Simulation summary

Compound; Space group; System; Functional; Remark; Result
Mg14ZnNiO16; P4/mmm; -; r²SCAN+U; -; "√⟨u_c²⟩ of Mg at 298 K 0.063 Å; Mg RMS displacement ⊥ c at 298 K 0.063 Å; √⟨u_c²⟩ of Zn at 298 K 0.064 Å; Zn RMS displacement ⊥ c at 298 K 0.067 Å; √⟨u_c²⟩ of Ni at 298 K 0.058 Å; Ni RMS displacement ⊥ c at 298 K 0.059 Å"
Ca2FeVO6; P21/c; -; r²SCAN+U; -; "mean net atomic charge of Ca from Bader analysis 1.61 e; mean net atomic charge of Fe from Bader analysis 1.93 e; mean net atomic charge of V from Bader analysis 2.39 e; mean net atomic charge of O from Bader analysis -1.26 e"
B2 TbMg (110)/orthorhombic InS (100) stack; -; -; r²SCAN+rVV10; -; "shortest interatomic distance across the interface 2.45 Å; dipole-induced potential shift at the interface -1.77 eV"
NbSe2Cl2; P-1; free carriers (electrons); r²SCAN+SOC; The undoped crystal's own electrons and holes change the coefficient by 10 μV/K or more up to 10¹⁸ per cm³ at 900 K, and the second set's often at heavier doping and lower temperature too. Those values hang on the gap, and on giving electrons and holes the same relaxation time. r2SCAN usually makes a gap too narrow. HSE06 gives these bands a gap of 1.87 eV; "absolute Seebeck coefficient S(T = 600 K) at doping level N = 1e+18 cm⁻³ -727 uV/K; absolute Seebeck coefficient S(T = 600 K) at doping level N = 1e+19 cm⁻³ -529 uV/K; absolute Seebeck coefficient S(T = 600 K) at doping level N = 1e+20 cm⁻³ -330 uV/K; absolute Seebeck coefficient S(T = 600 K) at doping level N = 1e+21 cm⁻³ -133 uV/K"
Sn5AsTe4; I4; -; r²SCAN+rVV10; -; "Sn 5s orbital occupancy per atom 1.8; E_F-referenced center of mass of the occupied Sn 5s partial DOS -6.25 eV; Sn 5p orbital occupancy per atom 2.0; As 4s orbital occupancy per atom 1.7; E_F-referenced center of mass of the occupied As 4s partial DOS -10.58 eV; As 4p orbital occupancy per atom 3.6"
Bi2PTe3I3; P31m; -; rev-vdW-DF2; -; E_f -0.23 eV per atom
CrCoPt2; P4/mmm; -; DFT (r2SCAN); -; "ρλ product along the least favorable axis 13.3 ×10⁻¹⁶ Ω m²; transport spin polarization 40 %"
W4Ta3Mo9; Pm-3m; +2.4% biaxial strain in the (110) plane; DFT (r2SCAN); -; "mass per unit volume 13.45 g/cc; average distance from each atom to its closest neighbor 2.734 Å; smallest first-neighbour distance of molybdenum 2.727 Å; longest Mo–neighbour distance in the first coordination sphere 2.841 Å; (110) out-of-plane strain -2.104 %"
VPb; P213; -; DFT (LDA); -; electronic density of states near the Fermi level (within about 0.2 eV) 0.786 states/eV per atom
FeCo5Ga6(001) slab; Immm; 12.0 Å film; DFT (r2SCAN); -; surface energy per unit area 1.83 J/m^2
CuP3; P-4m2; -; the learned potential PET-MAD, at its own relaxed structure and not DFT's; -; "equilibrium volume predicted by a machine-learned interatomic potential 16.99 Å³ per atom; formation energy ΔE_f with structures relaxed and evaluated by a machine-learned interatomic potential -0.073 eV per atom; ΔE_MLIP vs. competing phases (all phases MLIP-relaxed) 77 meV per atom"
K2YbMoO4(PO4); Ibca; -; r²SCAN shifted to the HSE06 gap; -; "refractive index extrapolated to infinite wavelength 1.64; electronic part of the relative permittivity (ε_el) 2.69; RI at 589 nm 1.65; long-wavelength birefringence 0.034; optical anisotropy Δn (589 nm) 0.036; constringence 67"